Task: estimate the r2SCAN+U+rVV10 result for MnCrF$_{7}$ in C222$_{1}$.
Answer: density 3.93 g/cm³ and energy above competing phases 1 meV/atom

Q: What does r²SCAN give for Ti$_{4}$Sb$_{3}$ in I$\bar{4}$3d?
A: The density is 6.73 g/cm³, the energy above competing phases is 30 meV/atom, the cohesive energy is 4.30 eV/atom and the states at Fermi level is 0.88 per eV per atom.

Task: estimate the r2SCAN+rVV10 result for melt-quenched amorphous Sb$_{55}$Te$_{45}$ (remark: a learned potential made the glass).
Answer: density 6.010 g/cm³, Young's modulus 25.649 GPa, mean coordination 2.780, mean bond length 2.914 Å and formation energy 0.038 eV/atom

Task: estimate the r²SCAN result for CuIr$_{15}$O$_{36}$ in P2/m.
Answer: density 10.26 g/cm³, energy above competing phases 75 meV/atom, cohesive energy 4.88 eV/atom and states at Fermi level 0.37 per eV per atom

Q: What does r²SCAN give for Co$_{17}$Ni$_{12}$ in I$\bar{4}$3m?
A: The density is 9.01 g/cm³, the energy above competing phases is 100 meV/atom, the cohesive energy is 4.62 eV/atom and the states at Fermi level is 0.87 per eV per atom.

Q: What does r2SCAN+rVV10 give for amorphous Zn52Ge29In19 oxide (remark: a learned potential made the glass)?
A: The density is 5.477 g/cm³, the Young's modulus is 91.530 GPa, the mean coordination of the cations is 4.616, the mean bond length is 1.979 Å and the formation energy is -1.686 eV/atom.

Q: What does r2SCAN+rVV10 give for CuAu-I ordered In$_{0.5}$Ga$_{0.5}$As?
A: The density is 5.50 g/cm³, the energy above competing phases is 23 meV/atom and the cohesive energy is 3.33 eV/atom.

Q: What does r²SCAN give for Sr$_{4}$Be$_{2}$Al$_{6}$O$_{3}$(BO$_{3}$)$_{8}$ in R32?
A: The density is 2.62 g/cm³, the energy above competing phases is 53 meV/atom and the cohesive energy is 6.47 eV/atom.

Q: What does r²SCAN give for Ba$_{2}$SrCu$_{3}$O$_{7}$ in Pmmm?
A: The density is 6.23 g/cm³, the energy above competing phases is 56 meV/atom, the cohesive energy is 4.65 eV/atom and the states at Fermi level is 0.37 per eV per atom.

Task: estimate the r2SCAN+rVV10 result for melt-quenched amorphous Te$_{36}$Ge$_{30}$In$_{19}$S$_{15}$ (remark: a learned potential made the glass).
Answer: density 5.349 g/cm³, Young's modulus 30.334 GPa, mean coordination 3.263, mean bond length 2.718 Å and formation energy -0.157 eV/atom

Task: estimate the r²SCAN result for GeMoO$_{2}$ in R$\bar{3}$m.
Answer: density 7.09 g/cm³, energy above competing phases 304 meV/atom, cohesive energy 5.08 eV/atom and states at Fermi level 0.31 per eV per atom

Task: estimate the r2SCAN+rVV10 result for melt-quenched amorphous ZnO–In$_{2}$O$_{3}$–MgO (73.6 mol% ZnO, 14.9 mol% In$_{2}$O$_{3}$, 11.5 mol% MgO) (remark: a learned potential made the glass).
Answer: density 5.773 g/cm³, Young's modulus 103.354 GPa, mean coordination of the cations 4.525, mean bond length 2.041 Å and formation energy -1.726 eV/atom